First-principles data

Q: What does r2SCAN+rVV10 give for C8H8ClNO6 (P-1)?
A: The ΔHf is -0.26 eV atom⁻¹.